crystal	space group	system	functional	remark	result	observed
a-Al2HfO5	-	substitutional arsenic impurity at the aluminum site (As_Al)	HSE06 hybrid DFT	this method failed its lab check; a learned potential made the glass	standard deviation over sites of the transition level above valence band (+2/+1) 0.46 eV; standard deviation over sites of the transition level above valence band (+1/0) 0.35 eV; standard deviation over sites of the transition level above valence band (0/-1) 0.31 eV; standard deviation over sites of the transition level above valence band (+2/0) 0.35 eV	-
orthorhombic EuAl	Pmmn	-	r2SCAN meta-GGA	-	mean Bader charge (Eu) 0.97 e; mean Bader charge (Al) -0.97 e	-
wurtzite GaAs	-	-	HSE06 hybrid DFT	-	calculated band gap 1.35 eV	GaAs (phase not stated): band gap 1.42 eV (298 K, direct, high purity)
monoclinic AuU(PO4)2	C2/m	-	r²SCAN+U	-	mean Bader charge (Au) 0.55 e; mean Bader charge (U) 3.07 e; mean Bader charge (P) 3.89 e; mean Bader charge (O) -1.42 e	-
LaIr2Ge2	P4/nmm	(100) surface, ending in LaIr2Ge2 over LaIr2Ge2	r2SCAN meta-GGA	-	surface energy 1.34 J/m2	-
β-NaGaO2	-	sodium vacancy defect (Vac_Na)	r²SCAN with HSE06 band edges	further charges may be stable	zero phonon line (electron capture at charge 0) 2.89 eV; relaxation energy (electron capture at charge 0) 1.05 eV; mean phonon energy (electron capture at charge 0) 52 meV; lower bound on the Huang Rhys factor (electron capture at charge 0) 20.3; classical barrier to nonradiative capture (electron capture at charge 0) 0.80 eV; emission peak if radiative (electron capture at charge 0) 1.84 eV	-
monoclinic ordered PbS0.25Te0.75	C2/m	under uniaxial strain of -1.5% in the [010] direction	r2SCAN meta-GGA	-	lattice constant a 15.11 Å; lattice constant b 4.454 Å; lattice constant c 7.841 Å; density 7.958 g/cm³; mean distance to the nearest neighbour 3.119 Å; shortest distance from Pb to its first shell of neighbours 3.039 Å	-
Ba3As14 (010) [P2_1/c]/BaTiO3 (010) [Amm2] junction	-	-	r²SCAN+rVV10 with HSE06 band edges	-	valence offset (film less substrate) 1.99 eV; conduction offset (film less substrate) 0.23 eV	-